ZnIn<sub>2</sub>Se<sub>3</sub>S in P1, triclinic, calculated at 300 K; r2SCAN+rVV10; 50% thermal conductivity accumulation frequency at 100 nm grain size 42 cm-1; 90% thermal conductivity accumulation frequency at 100 nm grain size 77 cm-1
LiGaSe2 in Pna21, at 600 K; DFT-r2SCAN; 50% thermal conductivity accumulation frequency at 100 nm grain size 44 cm-1; 90% thermal conductivity accumulation frequency at 100 nm grain size 96 cm-1